At the HSE06@PBE level, B1 cesium hydride shows a calculated energy gap of 3.17 eV. When it is measured, the band gap is 4.4 eV (at zero pressure).